Simulation summary

La2PtSi3 (space group P6/mmm) by DFT (r2SCAN) → energy above the convex hull 0.0 meV per atom, cohesion energy 5.69 eV/atom, total density of states (TDOS) at E_F 0.50 per eV per atom, bare electronic specific heat coefficient γ 7.02 mJ/(mol K²), theoretical density 7.01 g/cc, ΔH_f (incl. SOC) -1.098 eV/atom
Tl3Pb4 (space group I4/mmm) by DFT (r2SCAN) → energy above the convex hull 6 meV per atom, cohesion energy 2.52 eV/atom, total density of states (TDOS) at E_F 0.44 per eV per atom, bare electronic specific heat coefficient γ 7.28 mJ/(mol K²), theoretical density 11.06 g/cc, ΔH_f (incl. SOC) -0.022 eV/atom
Pd5Sn7 (space group I4mm) by DFT (r2SCAN) → energy above the convex hull 47 meV per atom, cohesion energy 3.98 eV/atom, total density of states (TDOS) at E_F 0.32 per eV per atom, bare electronic specific heat coefficient γ 9.1 mJ/(mol K²), theoretical density 8.95 g/cc, ΔH_f (incl. SOC) -0.367 eV/atom
Rh2AuSn4 (space group R-3m) by DFT (r2SCAN) → energy above the convex hull 8 meV per atom, cohesion energy 4.27 eV/atom, total density of states (TDOS) at E_F 0.38 per eV per atom, bare electronic specific heat coefficient γ 6.23 mJ/(mol K²), theoretical density 9.93 g/cc, ΔH_f (incl. SOC) -0.357 eV/atom
Ca3AgIn12 (space group P4/mmm) by DFT (r2SCAN) → energy above the convex hull 49 meV per atom, cohesion energy 2.67 eV/atom, total density of states (TDOS) at E_F 0.43 per eV per atom, bare electronic specific heat coefficient γ 16.2 mJ/(mol K²), theoretical density 6.63 g/cc
K3Cu2Br7 (space group I4/mmm) by r²SCAN+rVV10 → energy above the convex hull 20 meV per atom, cohesion energy 2.97 eV/atom, total density of states (TDOS) at E_F 0.21 per eV per atom, bare electronic specific heat coefficient γ 5.8 mJ/(mol K²), theoretical density 3.99 g/cc
Pr2Br5 (space group P2_1/m) by r²SCAN+rVV10 → heat capacity at constant volume (50 K) 83.3 J/(mol K), heat capacity at constant volume (100 K) 139.3 J/(mol K), heat capacity at constant volume (200 K) 164.5 J/(mol K), heat capacity at constant volume (298 K) 170.1 J/(mol K), heat capacity at constant volume (600 K) 173.6 J/(mol K), heat capacity at constant volume (1000 K) 174.3 J/(mol K)
Ag3IF3 (space group C2/m) by DFT (r2SCAN) → energy above the convex hull 39 meV per atom, cohesion energy 2.79 eV/atom, total density of states (TDOS) at E_F 0.70 per eV per atom, bare electronic specific heat coefficient γ 11.48 mJ/(mol K²), theoretical density 6.32 g/cc, ΔH_f (incl. SOC) -0.999 eV/atom
La7Ag8IrO16 (space group R-3m) by r²SCAN, harmonic → ratio of upper to lower edge energy of the lowest-energy phonon gap with the r2SCAN meta-GGA (taken as 1 if gapless) 1.07, r2SCAN ZPE 46.1 meV per atom, vibrational contribution to the entropy at 298 K using the r²SCAN functional 970 J/(mol K)
PrNiIn (space group P-62m) by DFT (r2SCAN) → energy above the convex hull 7 meV per atom, total density of states (TDOS) at E_F 0.96 per eV per atom, bare electronic specific heat coefficient γ 6.81 mJ/(mol K²), theoretical density 7.99 g/cc
Sc3CuAg2 (space group P4/mmm) by DFT (r2SCAN) → energy above the convex hull 4 meV per atom, cohesion energy 3.88 eV/atom, total density of states (TDOS) at E_F 0.67 per eV per atom, bare electronic specific heat coefficient γ 9.42 mJ/(mol K²), theoretical density 6.06 g/cc
AlGe2P (space group Pmm2) by first-order quasi-harmonic phonons in HSE06 (with r²SCAN's k-mesh correction) → average linear thermal expansion coefficient at 300 K (HSE06) 4.1 ppm/°C, mean α_L (HSE06, 300–1000 K) 4.9 ppm/°C, HSE06 Grüneisen parameter γ at 300 K 0.59, HSE06 thermal pressure coefficient at 300 K 0.98 MPa/K, HSE06 bulk modulus (Reuss average) at 300 K 79.3 GPa, heat capacity at constant pressure at 300 K by HSE06 87.2 J/(mol K)